Mn3MoN4 (P3m1) was studied in r2SCAN meta-GGA, where its heat of formation equals -0.61 eV atom⁻¹.
Within r2SCAN meta-GGA, Cu4AuIn (F-43m) is found to have a heat of formation of -0.03 eV atom⁻¹.